Simulation summary

Formula  Symmetry  System  Method  Remark  Result  observed
Ca₂Pt₂In₃Ge  #8  -  r²SCAN  -  formation energy per atom -0.80 eV atom⁻¹  -
SrZnC2O6  R-3  -  HSE06+BSE  -  binding energy E_bind of the lowest momentum-direct exciton 2.604 eV; energy of the first bright exciton 5.545 eV; RI at 589 nm (incl. excitons) 1.731  -
Tl₄TiSnO₆  #11  -  r²SCAN+U  -  V/N 16.8 Å³ per atom  -
PtZn8Ga2  C2/m  -  r²SCAN  -  calculated E_gap 0.00 eV  -
Sr₂Ga₃Si  #69  -  r²SCAN  -  ε″ (interband, 3 eV) 12; ε″ (interband, 5 eV) 6.9  -
Cs₂SCl₄Br₂(101) surface  #139  t_film = 11.9 Å  TASK  -  CBM depth below vacuum 3.50 eV  -
Fe₅Si  #12  -  r²SCAN with spin–orbit coupling  -  MCA constant 0.92 MJ/m³; MCA energy 0.080 meV per magnetic atom; anisotropy field 1.1 T; magnetic hardness parameter κ 0.51; theoretical limit of the magnetic energy product (BH)_max 877 kJ/m³; spin magnetization 2.10 T  -
Na₂Mn₃Cl₈(101̄1) surface  #166  top layer Na, then 2 Cl, from the bulk band edges  HSE06  -  surface ionization energy 7.12 eV  -
Ni₂MnGa  #139  -  N12  -  magnetic moment per atom 0.98 μ_B/atom  Ni2MnGa (L21, Fm-3m): saturation moment per atom = 1.04 μB (spontaneous magnetisation at 4.2 or 5 K)
LaAcAl₂O₆  #225  -  HSE06  -  calculated E_gap 5.20 eV  -
V₉Se₈  #1  -  r²SCAN  -  rigidity modulus 41.1 GPa; Young's modulus E 99.8 GPa; Poisson's ratio ν 0.22; mass density 5.65 g/cm3; incompressibility K 58.0 GPa; elastic anisotropy index Aᵁ 0.63  -
CuCdCl4·4H2O  P-1  -  r²SCAN+rVV10  -  single-crystal elastic constant C44 13.4 GPa; single-crystal elastic constant C55 14.0 GPa; single-crystal elastic constant C66 12.4 GPa; single-crystal elastic constant C14 3.4 GPa; single-crystal elastic constant C15 -3.2 GPa; single-crystal elastic constant C16 -0.2 GPa  -
KAgHgBr₄  #11  -  r²SCAN+rVV10  -  Hg–Br nearest-neighbor distance 2.56 angstrom; Ag–Br nearest-neighbor distance 2.66 angstrom; K–Br nearest-neighbor distance 3.28 angstrom  -
Y4AlSe3  Cmmm  -  r²SCAN+rVV10  -  mean Y Bader volume 16.7 Å3; mean Al Bader volume 34.3 Å3; mean Se Bader volume 32.0 Å3  -
Zr2Pd9Sb  P4/mmm  -  r²SCAN  -  5p-projected electron count per Sb site in the occupied bands 3.2; normalized first moment of the occupied Sb 5p projected density of states about EF -4.60 eV  -
Hg3SiTe2F6  C2/m  -  r²SCAN+rVV10  -  density of states effective mass for electrons 0.76 mₑ; Nc at room temperature 1.7e+19 per cm³; spacing of the two lowest CBs 0.66 eV; hole effective mass mh* 1.1 mₑ; density of states effective mass of holes 1.1 mₑ; 300 K effective density of valence-band states NV 2.9e+19 per cm³  -
La₅NiZn₄  #123  -  r²SCAN  -  formation energy per atom -0.29 eV atom⁻¹  -
InGa2AsSe3  Pmm2  -  r²SCAN+rVV10  -  rigidity modulus 21 GPa; Young's modulus E 54 GPa  -
Mg₆PtAu₂  #189  -  r²SCAN  -  Pt 5d PDOS at EF (states/eV/Pt atom) 0.12; Au 5d PDOS at EF (states/eV/Au atom) 0.035  -
Cs₂CoS₂  #72  -  r²SCAN+rVV10  -  5p-projected electron count per Cs site in the occupied bands 6.0; DOS-weighted average of E − E_VBM over occupied Cs 5p states -9.10 eV; 3d-projected electron count per Co site in the occupied bands 7.4; DOS-weighted average of E − E_VBM over occupied Co 3d states -2.23 eV; 3p-projected electron count per S site in the occupied bands 5.2; DOS-weighted average of E − E_VBM over occupied S 3p states -2.40 eV  -
Ti₅Sn₂N₃  #166  -  r²SCAN  -  bulk elastic modulus 165 GPa  -
Hf₂WZn  #123  -  r²SCAN  -  ε″ (interband, 0.5 eV) 60; ε″ (interband, 0.75 eV) 39; ε″ (interband, 1 eV) 18; ε″ (interband, 1.25 eV) 15; ε″ (interband, 1.5 eV) 16; ε″ (interband, 2 eV) 15  -
Ti3Rh6Sn2Ge  Immm  -  optB88-vdW  doubtful: it includes the strain energy of another functional's geometry  mixing energy relative to TiRh₂Sn and TiRh₂Ge in the I4/mmm structure -1.133 meV atom⁻¹  -
TiNb₂Ru₃(110) surface  #123  t_film = 8.6 Å  r²SCAN+SOC  -  electron work function 4.44 eV  -